Within r²SCAN, Au6Zn2Ga in C2/m is found to have a magnitude of CQ(Ga) of 32.6 MHz and a highest NQR transition frequency for Ga of 16.6 MHz.

Rb2AuBi in Cmcm was studied in r2SCAN+rVV10, where its magnitude of CQ(Bi) equals 371 MHz and its highest NQR transition frequency for Bi equals 61.7 MHz.

Within r²SCAN, NbVB4 in Immm is found to have a magnitude of CQ(V) of 2.37 MHz, a highest NQR transition frequency for V of 0.497 MHz, a Vzz(B) of 0.30 ×10²¹ V/m², a ηQ(B) of 0.28, a magnitude of CQ(B) of 0.290 MHz and a highest NQR transition frequency for B of 0.147 MHz.

C8H9BrN2O in P21, No. 4 was studied in r2SCAN+rVV10, where its magnitude of CQ(Br) equals 541 MHz and its highest NQR transition frequency for Br equals 271 MHz.